Calculated properties

With GW (G0W0@PBE), we obtain for bromine incorporated on the chlorine sublattice (site 3 of 3) in Pb₂PdCl₆ (#14) (4.17% Br-doped) a calculated maximum gap around the Fermi energy of 3.019 eV and a calculated occupied-unoccupied gap of 3.019 eV.
Calculations on Sn5SiO3 (P21) (gap: HSE06, wavelength: 365, period: 100, width: 30, height: 150) with PBEsol, with independent particles yield a n_film(365 nm) of 2.46 and an imaginary refractive index k of the film at 365 nm of 2.74.
Calculations on Sr2ZnSbP (P21/m) (at 600 K) with r²SCAN+rVV10 yield a lattice thermal conductivity of 1.1 W/(m·K), a phonon thermal conductivity of the isotopically pure crystal of 1.1 W/(m·K), a lattice thermal conductivity of a polycrystal with 100 nm grains of 0.91 W/(m·K), a lattice heat diffusivity of 0.79 mm²/s, an isochoric heat capacity Cv of 1.38 MJ/(m³ K) and a heat-capacity-weighted anharmonic linewidth-to-frequency ratio in percent of 3.7.
With r²SCAN+U, we obtain for V(BF₄)₂ (#15) a formation energy per atom of -3.06 eV atom⁻¹.
With r²SCAN+D3(BJ), we obtain for CuO₂F (#20) (lattice parameters set to AuO₂F values) (remark: doubtful) a mean Cu-site bond distance (CN = 4) of 1.928 Å.
Calculations on C₆H₁₆FeN₂O₆P₂ (#2) with r²SCAN+rVV10 yield an electron density-of-states effective mass of 20 m_0, an effective density of states in the conduction band at 300 K of 2.3e+21 cm⁻³, an energy separation between the two lowest conduction bands of 0.01 eV, an effective mass of holes of 26 m_0, a m*_DOS,h of 14 m_0 and a valence band effective density of states Nv at 300 K of 1.3e+21 cm⁻³.
Calculations on the (10-1) surface of Ge2TeS (P21/m) (ending in Te over Ge) with r2SCAN yield a calculated Eg,surf of 0.59 eV.
Calculations on Sr₂SnAs₂ (#127) with r²SCAN+rVV10 yield a Vzz(Sr) of 2.39 ×10²¹ V/m², an asymmetry parameter of the electric field gradient at Sr of 0.15, a magnitude of e²qQ/h at the Sr site of 17.6 MHz, a highest nuclear quadrupole resonance frequency of strontium of 2.93 MHz, a Vzz(Sn) of -26.4 ×10²¹ V/m² and an asymmetry parameter of the electric field gradient at Sn of 0.00.
With r²SCAN+rVV10 with HSE06 band edges, we obtain for hexagonal CdS (101̄0) deposited on Ba₂HfS₄ (001), fit 2 a valence band offset ΔEv (positive if lower in the substrate) of -0.610 eV and a conduction band offset ΔEc (positive if lower in the substrate) of -0.0416 eV.
With r²SCAN+rVV10, we obtain for K₂UO₂Br₄ (#12) a formation energy per atom of -2.21 eV atom⁻¹.
With r²SCAN0, we obtain for Ba7Ca8SnO16 (Pmc21) a magnetic moment per atom of 0.00 Bohr magnetons per atom.
With r2SCAN, we obtain for LiMoO2(AsO4) (Pna21) a shear modulus of 52.4 GPa, an E-modulus of 127 GPa, a ν of 0.22, a ρ_calc of 4.43 g/cc, a bulk modulus B of 74.3 GPa and a universal anisotropy index (5G_V/GR + KV/KR − 6) of 0.03. Experiment gives it a density of 4.35 g/cm³ (directly measured density).
With r²SCAN+rVV10, we obtain for I41md NbP(001) on Fd-3m Si(111) a shortest interatomic distance across the interface of 2.54 Å.
Calculations on a silicon antisite on the beryllium site in Cu₂BeSiSe₄ (#121) with r²SCAN with HSE06 band edges (remark: further charges may be stable) yield an unpaired electron count at charge +2 of 0.00, an unpaired electron count at charge +1 of 1, an unpaired electron count at charge 0 of 0.00 and an unpaired electron count at charge -1 of 1.
Calculations on Ruddlesden-Popper Sr3Fe2O6 (I4/mmm) with r2SCAN yield a formation energy per atom of -2.52 eV atom⁻¹. Experimentally, it has a formation enthalpy of -684.6 kcal/mol, or -2.699 eV/atom (298 K).
Calculations on Bi₁₂SnO₂₀ (#197) with r2SCAN yield a piezoelectric stress coefficient e33 maximized over crystal orientation of 1.12 C/m2, a maximum longitudinal piezoelectric strain constant of 21.3 pC/N, a max. piezo charge constant d (shear mode) of 37.0 pC/N, a hydrostatic charge coefficient dh (absolute value) of 0.0 pC/N, a largest longitudinal open-circuit electric field per unit uniaxial stress of 55.5 mV m/N and a largest electromechanical coupling k_t² of 3.6 %.
Calculations on Zr₂InAl (#123) ((100) in-plane biaxial strain of +1%, no out-of-plane cell relaxation) with LDA (remark: without LO-TO splitting) yield a top zone-centre optical mode of 304 cm^-1.
With r2SCAN, we obtain for Ni₆AlSb (#123) a shear modulus of 92.7 GPa, an E-modulus of 240 GPa, a ν of 0.30, a ρ_calc of 8.85 g/cc, a bulk modulus B of 195 GPa and a universal anisotropy index (5G_V/GR + KV/KR − 6) of 0.46.
Calculations on Ge₄SeS₃ (#6) with r2SCAN yield an index of refraction (polarization at polar angle 1° from z, azimuth 0° from x) of 2.482, an index of refraction (polarization at polar angle 89° from z, azimuth 180° from x) of 3.675 and a n (E ∥ b) of 4.169.
Calculations on Ti₈Mo₂Rh (#12) with r2SCAN yield a colour parameter L* of 79, a CIELAB red-green coordinate a* of 2, a CIELAB b* of 2 and a chroma C* of 3.
With r2SCAN, we obtain for Li2LaTbO2Se2 (P4mm) a hole effective mass in the ab plane of 0.63 m_0 and a c-axis hole effective mass of 1.6 m_0.
Calculations on B2 ScZn (#221) with PET-OMAD-S (machine-learned potential) yield a bulk modulus K of 75 GPa.
Calculations on Sc₆Rh₅Al₇ (#193) with r2SCAN yield a (ρλ)_max (worst transport axis) of 40.4 ×10⁻¹⁶ Ω m².
With r2SCAN, we obtain for CuBeCr₄Se₈ (#216) a magnetic moment per atom of 0.80 Bohr magnetons per atom.